Simulation summary

Ca2Ag2Al (space group Immm) by SevenNet-0 (machine-learned potential) -> unit cell volume (10 atoms) 244.9 Å³
Nb$_{5}$MnRh$_{4}$ (space group P4/mmm, #123) by r2SCAN -> unit cell volume (10 atoms) 154.1 Å³
Pb$_{5}$Si$_{3}$ (space group Amm2, #38) by PBEsol -> unit cell volume (16 atoms) 508.0 Å³
CoF$_{3}$ (space group R$\bar{3}$c, #167) by PBEsol (remark: doubtful) -> unit cell volume (hexagonal axes, Z = 6) 268.2 Å³
Ca$_{3}$H$_{2}$I$_{4}$ (space group I4/mmm, #139) by MACE-MPA-0+D3(BJ) (machine-learned potential) -> unit cell volume 674.0 Å³, number of atoms in the cell 18, volume per atom 37.45 Å³
MgZn4O5 (space group Immm) by MACE-MPA-0 (machine-learned potential) -> unit cell volume 201.6 Å³, number of formula units Z 2, volume per atom 10.08 Å³
CdAs$_{4}$ (space group P4$_{1}$2$_{1}$2, #92) by r2SCAN+rVV10 -> unit cell volume 482.6 Å³, number of atoms in the cell 20
PbMg8Hg7O16 (space group C2/m) by B3LYP -> unit cell volume 901.1 Å³, number of atoms in the cell 64, volume per atom 14.08 Å³
Cs2VBr4I2 (space group I4/mmm) by SevenNet-l3i5 (machine-learned potential) -> unit cell volume (18 atoms) 712.3 Å³
BaNi$_{2}$HfO$_{6}$ (space group Pmna, #53) by r2SCAN+U -> unit cell volume 980.8 Å³, number of atoms in the cell 80
Rh$_{3}$ReAs$_{4}$ (space group Pm, #6) by PBEsol -> unit cell volume (Z = 1) 122.9 Å³
Ti$_{2}$AlSi$_{3}$ (space group Amm2, #38) by r2SCAN+rVV10 -> unit cell volume (Z = 2) 173.4 Å³
CsZnSb (space group P6$_{3}$/mmc, #194) by PBE -> unit cell volume 226.0 Å³, number of formula units Z 2
LuCdGe (space group P6$_{3}$mc, #186) by PET-MAD-S 1.6 (machine-learned potential) -> unit cell volume 123.9 Å³, number of formula units Z 2
GeSbSe$_{3}$ (space group R$\bar{3}$, #148) by LDA -> unit cell volume (hexagonal axes, 30 atoms) 748.3 Å³, volume per atom 24.94 Å³
Rb$_{3}$HoO$_{3}$ (space group C2/m, #12) by r2SCAN -> unit cell volume (28 atoms) 662.5 Å³, volume per atom 23.66 Å³
ScAl$_{3}$O$_{6}$ (space group R3, #146) by MACE-MPA-0 (machine-learned potential) -> unit cell volume (hexagonal axes) 283.4 Å³, number of formula units Z 3
Hf$_{10}$PdPt (space group C2/m, #12) by TM -> unit cell volume 485.4 Å³, number of atoms in the cell 24
Ni47Cu16In (space group I4/mmm) by r2SCAN -> unit cell volume 1386 Å³, number of formula units Z 2
rock-salt LaP (space group Fm$\bar{3}$m, #225) by rVV10 -> unit cell volume (8 atoms) 225.8 Å³
gamma-Na2BeF4 (space group Pnma) by r2SCAN -> unit cell volume (Z = 4) 343.3 Å³, volume per atom 12.26 Å³
ScPd2 (space group P6222) by r2SCAN+rVV10 -> unit cell volume (Z = 3) 146.8 Å³
gamma-Li$_{3}$PO$_{4}$ by PBE -> unit cell volume (32 atoms) 323.4 Å³
InGa2AlN2As2 (space group Pm) by r2SCAN -> unit cell volume 138.6 Å³, number of formula units Z 1
BaCaMg4Sb4 (space group Cmmm) by r2SCAN -> unit cell volume 592.5 Å³, number of formula units Z 2, volume per atom 29.63 Å³
Zn$_{5}$Ga$_{7}$ (space group C2/m, #12) by r2SCAN -> unit cell volume 388.8 Å³, number of atoms in the cell 24, volume per atom 16.20 Å³
Ti$_{2}$V$_{3}$Cu (space group R$\bar{3}$m, #166) by r2SCAN -> unit cell volume (hexagonal axes, Z = 3) 257.9 Å³
TaAlF$_{5}$ (space group Immm, #71) by PBE+D3(BJ) -> unit cell volume (14 atoms) 189.6 Å³
Cs$_{2}$Cd$_{4}$ZnSnSe$_{8}$ (space group C2/c, #15) by r2SCAN+rVV10 -> unit cell volume 3976 Å³, number of atoms in the cell 128, volume per atom 31.06 Å³
LiZn$_{7}$ (space group P$\bar{6}$m2, #187) by PBEsol -> unit cell volume 111.7 Å³, number of atoms in the cell 8
GaAl$_{3}$As$_{3}$P (space group R3m, #160) by r2SCAN -> unit cell volume (hexagonal axes, 24 atoms) 533.2 Å³
PtNi$_{3}$SiGe$_{3}$ (space group Pm, #6) by PET-OMat-S (machine-learned potential) -> unit cell volume (Z = 1) 113.0 Å³